DFT results

Sc3SI4Br3 (space group P3m1, #156) / r2SCAN+rVV10 / m_h (∥ ab): 1.1 mₑ / c-axis hole effective mass: 5.4 mₑ
ReNiBaO6 (space group C2, #5) / r2SCAN+U / m_h* along b: 3.6 mₑ / hole eff. mass (10° from [10−1]): 4.2 mₑ / hole eff. mass (6° from [101]): 8.4 mₑ
InPrBa2Se5 (space group Cmc2_1, #36) / r2SCAN+rVV10 / m_h* along b: 0.39 mₑ / m_h* along a: 2.2 mₑ / c-axis hole effective mass: 2.7 mₑ